First-principles data

## h-scandium mononitride
r²SCAN results
unit cell volume (4 atoms): 54.03 Å³

## monoclinic Zn2SrBa3As2Sb2 (#6)
HSE results
volume of the unit cell: 345.1 Å³
number of atoms in the cell: 10

## MoNiAg2Al6 (Amm2)
EAM (force field) results
remark: doubtful: it relaxed to a cell whose proportions differ from the given one's by over 8%
cell volume V (20 atoms): 336.9 Å³

## orthorhombic Co2PtSi6 (#71)
PET-OMat-S (machine-learned potential) results
unit cell volume (Z = 2): 249.9 Å³
volume per atom: 13.89 Å³

## tetragonal MoWO6 (#99)
PET-OMat-S (machine-learned potential) results
unit cell volume: 114.4 Å³
number of atoms in the cell: 8

## cubic ZrScBa2O6 (#225)
MACE-MPA-0 (machine-learned potential) results
cell volume V (Z = 4): 607.1 Å³
volume per atom: 15.18 Å³

## orthorhombic HgTi2Zr2 (#65)
SOGGA results
volume of the unit cell: 386.5 Å³
number of formula units Z: 4

## trigonal Zn2Sc2O5 (#164)
GGA-PBEsol results
unit cell volume (9 atoms): 106.7 Å³
volume per atom: 11.86 Å³